Simulation summary

Q: What does HSE06 hybrid DFT give for CuGePS (R3m)?
A: The highest vibration at Γ, without the longitudinal shift, in HSE06 is 426 cm⁻¹, the strength of the strongest infrared line in HSE06 is 383 km/mol per formula unit, the strength per volume of all the infrared lines in HSE06 is 9.60 km/mol per Å³, the share of the strongest infrared line in the strength of all, in HSE06 is 53 % and the frequency of the strongest infrared line in HSE06 is 361 cm⁻¹.

Task: estimate the HSE06 hybrid DFT result for ullmannite-type IrSbSe.
Answer: highest vibration at Γ, without the longitudinal shift, in HSE06 247 cm⁻¹, scattering efficiency of the strongest Raman line between 150 and 450 cm⁻¹ in HSE06 1870.2 10⁻⁹ per cm and steradian, scattering efficiency of all the Raman lines between 150 and 450 cm⁻¹, longitudinal ones aside, in HSE06 3491.4 10⁻⁹ per cm and steradian, share of the strongest Raman line between 150 and 450 cm⁻¹ in the spectrum's area, in HSE06 42 % and strongest Raman line between 150 and 450 cm⁻¹ in HSE06 228 cm⁻¹